Calculated properties

compound & symmetry & theory & result \\
\hline
Lu2MnAlO6 & P4/mmm & DFT-LDA & unit-cell volume 95.55 Å³; number of atoms in the cell 10; volume per atom 9.555 Å³ \\
NaLiSi4N6 & Cm & optB88-vdW & unit-cell volume 251.4 Å³; number of formula units Z 2 \\
ordered In0.5Al0.5P & No. 59 & HSE & unit-cell volume (8 atoms) 146.4 Å³ \\
Co7W & No. 123 & SevenNet-l3i5 (machine-learned potential) & unit-cell volume (Z = 1) 91.51 Å³ \\